DFT (r2SCAN) gives triclinic Ba4 Bi2 O11 Sr2 in No. 1 a calculated VBM–CBM gap of 2.01 eV.
hybrid DFT (HSE06) predicts that GaN4O4F7 in P1 has a calculated VBM–CBM gap of 4.89 eV.
r2SCAN+rVV10 predicts that orthorhombic Nb2 Ru3 V1 in No. 51 has a calculated VBM–CBM gap of 0.00 eV.
an optimally tuned hybrid with spin-orbit coupling predicts that tetragonal As2 Ba1 Rb4 Se1 in No. 140 has a calculated VBM–CBM gap of 1.48 eV.
HSE06@PBE gives zinc-blende GaAs in F-43m (at 0.5 GPa) a calculated VBM–CBM gap of 1.32 eV. In the lab, GaAs (F-43m) at ambient pressure shows a band gap of 1.42 eV (300 K, bulk).
hybrid DFT (HSE06) predicts that hexagonal Ga1 N3 Sr3 in No. 176 has a calculated VBM–CBM gap of 1.42 eV.
DFT (r2SCAN) predicts that GaAl3 in Pm-3m has a calculated VBM–CBM gap of 0.00 eV.
r2SCAN+rVV10 gives monoclinic Cl2 S3 in No. 15 a calculated VBM–CBM gap of 1.79 eV.
hybrid DFT (HSE06) gives half-Heusler ScPtSb a calculated VBM–CBM gap of 0.94 eV.
HSE06@PBE predicts that tetragonal Br1 Cl1 Na2 in No. 123 has a calculated VBM–CBM gap of 5.81 eV.
GW (G0W0 from PBEsol) gives cubic BN a calculated VBM–CBM gap of 5.98 eV. Measurements on it find a band gap of 6.1 eV (cubic).
r2SCAN+rVV10 gives monoclinic Cr1 Nb1 O6 V1 in No. 5 a calculated VBM–CBM gap of 0.60 eV.